First-principles data

Within r2SCAN, Sn5S2Se2Te (#160) (+1.6% biaxial strain in (10-10), no Poisson relaxation) is found to have a strain energy per atom of 3.317 meV/atom and an average in-plane stress (tensile positive) of 1.164 GPa.
Within CHGNet 0.3.0 (machine-learned potential), ScV2 (#191) (+3% biaxial strain in (0001), no Poisson relaxation) is found to have a strain energy per atom of 19.75 meV/atom and an average in-plane stress (tensile positive) of 4.919 GPa.